Ca3Au2Sb (P-3m1)
functional: r²SCAN
average Bader volume per Ca atom: 14.3 Å3
average Bader volume per Au atom: 33.8 Å3
average Bader volume per Sb atom: 43.1 Å3

Hf2PdPt3 (P4mm)
functional: r²SCAN
hafnium 5d occupation number per atom: 2.9
band center ε_5d − EF of occupied Hf states: -2.93 eV
palladium 4d occupation number per atom: 9.3
band center ε_4d − EF of occupied Pd states: -2.86 eV
platinum 5d occupation number per atom: 9.0
band center ε_5d − EF of occupied Pt states: -3.09 eV

NaYBr4 (P2/c)
functional: r²SCAN
elastic shear modulus: 8 GPa
Young modulus: 22 GPa

Sc4NBrCl4 (C2/m)
functional: r²SCAN
abs(CQ) for Br: 147 MHz
highest-frequency Br NQR line: 84.2 MHz

YCoRuGa2 (I-4m2)
functional: r²SCAN
ε2^inter(0.5 eV): 63
ε2^inter(0.75 eV): 56
ε2^inter(1 eV): 32
ε2^inter(1.25 eV): 22
ε2^inter(1.5 eV): 23
ε2^inter(2 eV): 19

Na2AgTiF8 (Cmmm)
functional: r²SCAN
magnetic moment per atom: 0.0 μB/atom

PdAg2Zn3 (Cmmm)
functional: r²SCAN
Re εr at 633 nm wavelength: -16
imaginary part of the relative permittivity at 633 nm: 2.0

BiAsTe3 (P21/m), holes
functional: r2SCAN + spin-orbit coupling
remark: The undoped crystal's own electrons and holes change the coefficient by 10 μV/K or more up to 10¹⁸ per cm³ at 300 K, up to 10²⁰ at 600 K and up to 10²⁰ at 900 K, and the second set's often at heavier doping and lower temperature too. Those values, of which some even have their sign reversed, hang on the gap, and on giving electrons and holes the same relaxation time. r2SCAN usually makes a gap too narrow. HSE06 gives these bands a gap of 0.40 eV
S (900 K, doping 1e+18 cm⁻³): -62 μV/K
S (900 K, doping 1e+19 cm⁻³): -40 μV/K
S (900 K, doping 1e+20 cm⁻³): 149 μV/K
S (900 K, doping 1e+21 cm⁻³): 137 μV/K